Calculated properties

Q: What does HSE06 hybrid DFT give for ordered Mg0.75Zn0.25O in #65 (+1% biaxial strain in the (001) plane)?
A: The calculated min. direct gap is 5.221 eV.

Task: estimate the r2SCAN meta-GGA result for Ca6Si2N in Fm-3m.
Answer: Vzz(Ca) -2.68 ×10²¹ V/m², asymmetry parameter of the electric field gradient at Ca 0.00, magnitude of the Ca quadrupole coupling constant 2.64 MHz, highest nuclear quadrupole resonance frequency of calcium 0.566 MHz, Vzz(Si) 0.00 ×10²¹ V/m² and Vzz(N) 0.00 ×10²¹ V/m²

Q: What does r2SCAN meta-GGA give for CuFeCr4Se4S4 in F-43m?
A: The on-site magnetic moment m_Cu is -0.09 μB, the on-site magnetic moment m_Fe is -3.47 μB, the on-site magnetic moment m_Cr is 2.73 μB, the on-site magnetic moment m_Se is -0.14 μB and the on-site magnetic moment m_S is -0.11 μB.

Task: estimate the r²SCAN+rVV10 result for C18H13Br3N2O in #2.
Answer: electron effective mass m* 6.00 m0